Computed values

Calculations on CdCu2SiSSe3(010) surface [Cm] (film 8.0 angstroms in thickness) with GGA-PBEsol yield a CBM depth below vacuum of 4.2 eV.